Calculated properties

DFT (r2SCAN) gives MgAu14Ge (space group Amm2) a formation energy per atom of -0.05 eV per atom. Experiment gives Zr5Si3 (P63/mcm) a formation enthalpy of -613 kJ/mol. PET-MAD (a learned potential that was trained on r2SCAN), at its own relaxed structure and not DFT's gives Mn5Si3-type Zr5Si3 a formation energy per atom of -0.88 eV per atom. DFT (r2SCAN) gives YMn6Sn6 (Y166) (space group P6/mmm) a formation energy per atom of -0.19 eV per atom. DFT (r2SCAN) gives LaPdSnGe (space group Cmcm) a formation energy per atom of -0.85 eV per atom. DFT (r2SCAN) gives PdPtAgIn (space group Pmmm) a formation energy per atom of -0.40 eV per atom. DFT (r2SCAN) predicts that In4B3Sb3As4 (space group R3m) has a formation energy per atom of 0.23 eV per atom. hybrid DFT (HSE06) gives ZnSnN2 (zinc tin nitride) (space group P3m1) a formation energy per atom of 0.17 eV per atom. In experiments on MnO (Fm-3m), the formation enthalpy is -385.1 kJ/mol (cubic, 298 K). r2SCAN0 gives rock-salt manganese monoxide a formation energy per atom of -2.13 eV per atom. r2SCAN+rVV10 gives insizwaite (platinum dibismuthide) a formation energy per atom of -0.27 eV per atom. DFT (r2SCAN) predicts that ScMoGa (space group Imma) has a formation energy per atom of -0.38 eV per atom. SevenNet-l3i5 (machine-learned potential) predicts that CaPtSn (space group P4/nmm) has a formation energy per atom of -0.82 eV per atom. r2SCAN+U predicts that BaCu(TeO3)2 (space group C2/c) has a formation energy per atom of -1.61 eV per atom. SCAN+rVV10 predicts that LaRhAl5 (space group P4/mmm) has a formation energy per atom of -0.63 eV per atom. BEEF-vdW gives Y4PdCu2Zn (space group R-3m) a formation energy per atom of -0.45 eV per atom. r2SCAN+U predicts that MnFeF6 (space group C2/c) has a formation energy per atom of -2.69 eV per atom. DFT (r2SCAN) predicts that Mn4CuAl5 (space group P4/mmm) has a formation energy per atom of -0.31 eV per atom.